Task: estimate the PBEsol+DMFT result for WNb2HfSi2 [Fmm2, No. 42].
Answer: electronic specific heat coefficient 7.602 mJ/(mol K²)

Q: What does PET-OMAD-S (machine-learned potential) give for NbScO4 [C2/m, No. 12]?
A: The minimum optical phonon frequency ω_min at the Γ point (imaginary modes negative) is 78.26 1/cm, the orientation-averaged linear thermal expansion coefficient α_L(300 K) is 2.482 ppm/K, the Gruneisen gamma at 300 K is 0.499, the heat capacity at constant pressure (300 K) is 114.30 J/(mol K) and the entropy at 298.15 K is 113.10 J/(mol K).

Task: estimate the PBEsol+DMFT result for PtCoIr2Sr4 [Pm, No. 6].
Answer: electronic specific heat coefficient 60.544 mJ/(mol K²)

Task: estimate the DFT (r2SCAN) result for RhNi2Mn [P4/mmm, No. 123].
Answer: energy above the convex hull 42 meV per atom, cohesive energy (E_coh) 4.66 eV atom⁻¹, DOS at E_F 1.01 per eV per atom, unenhanced Sommerfeld coefficient γ 9.56 mJ/(mol K²) and D_calc 9.42 g/cm3